r2SCAN+rVV10 run on ZnN6 in C2 finished: volume of the unit cell = 379.1 Å³, number of atoms in the cell = 28
r2SCAN+rVV10 run on PuSeI in Pmmn finished: unit cell volume = 222.2 Å³, number of formula units Z = 2
GGA-PBEsol run on sphalerite-type CdSe finished: unit cell volume = 225.9 Å³, number of atoms in the cell = 8
r²SCAN run on LiMg2Ni3H9 in P-3m1 finished: unit cell volume (15 atoms) = 105.7 Å³
r²SCAN run on oP10-FeB4 finished: conventional cell volume (10 atoms) = 71.10 Å³
r²SCAN run on CoN2 in Pnnm finished: conventional cell volume (Z = 2) = 45.86 Å³
PET-OMat-S (machine-learned potential) run on Hf2WTiO8 in Pm finished: cell volume = 145.6 Å³, number of formula units Z = 1, volume per atom = 12.13 Å³
r2SCAN+D3(BJ)+SOC run on BiZnLiF6 in P3 finished: unit cell volume = 102.7 Å³, number of atoms in the cell = 9
MACE-MPA-0 (machine-learned potential) run on Nb3HfO6 in R-3 finished: cell volume V (hexagonal axes) = 861.9 Å³, number of formula units Z = 6
SevenNet-l3i5 (machine-learned potential) run on Ca3Al3Si2NbO14 in P321 finished: unit cell volume (23 atoms) = 282.9 Å³
SevenNet-l3i5 (machine-learned potential) run on NbTi2CN2 in P3m1 finished: unit-cell volume = 61.62 Å³, number of formula units Z = 1
r2SCAN+rVV10 run on CaCoSc2SbI4 in R3m finished: conventional cell volume (hexagonal axes) = 836.7 Å³, number of atoms in the cell = 27, volume per atom = 30.99 Å³
r2SCAN+rVV10 run on Nb2Cs3AsSe11 in Cc finished: unit-cell volume = 2123 Å³, number of formula units Z = 4
r²SCAN run on LiGdPb6 in P63/mmc finished: cell volume V = 456.0 Å³, number of atoms in the cell = 16, volume per atom = 28.50 Å³
GGA-PBEsol run on HfZnLa2O6 in R-3 finished: cell volume V (hexagonal axes) = 389.7 Å³, number of atoms in the cell = 30
GGA-PBEsol run on Mo2Nb2Ta2C3 in C2/m finished: cell volume = 238.0 Å³, number of formula units Z = 2
r²SCAN run on GaCu2YSr2O7 in Ima2 finished: cell volume (52 atoms) = 671.8 Å³
GGA-PBEsol run on Ti2W2Ge3Si5 in P4mm finished: conventional cell volume = 170.1 Å³, number of formula units Z = 1
r²SCAN run on Pt3NiCoMo2 in Cm finished: unit cell volume (Z = 2) = 196.4 Å³
vdW-DF-C09 run on MoP in P-6m2 finished: unit cell volume = 28.70 Å³, number of formula units Z = 1
BEEF-vdW run on Al2Cu3Y in Cmmm finished: conventional cell volume (Z = 2) = 194.3 Å³
PET-OMat-S (machine-learned potential) run on TaAsSi in P3212 finished: unit-cell volume (Z = 3) = 142.5 Å³
r²SCAN run on NpPb2Na3S6 in C2/m finished: conventional cell volume (24 atoms) = 582.0 Å³
rev-vdW-DF2 run on HfSn2PtSe8 in P2/m finished: unit cell volume (Z = 1) = 302.6 Å³
r²SCAN run on Ti3MgLi2O8 in P213 finished: cell volume (56 atoms) = 584.6 Å³
r²SCAN run on Sn2Sc6O in Fm-3m finished: unit cell volume (36 atoms) = 718.6 Å³
GGA-PBEsol run on Ag3PO4 in Pnma finished: cell volume (32 atoms) = 437.1 Å³
HSE run on HfLu4Ge2O12 in P-1 finished: volume of the unit cell = 229.1 Å³, number of atoms in the cell = 19, volume per atom = 12.06 Å³
revPBE run on Zn2SbI in P-6m2 finished: volume of the unit cell (Z = 1) = 109.8 Å³
GGA-PBEsol run on SnZrSe4 in Cmmm finished: cell volume V = 318.7 Å³, number of atoms in the cell = 12
r²SCAN run on Al3Pd12Mo in P4/mmm finished: volume of the conventional unit cell (Z = 1) = 233.8 Å³, volume per atom = 14.61 Å³
SevenNet-l3i5 (machine-learned potential) run on Heusler InCu2Y finished: cell volume V = 293.8 Å³, number of atoms in the cell = 16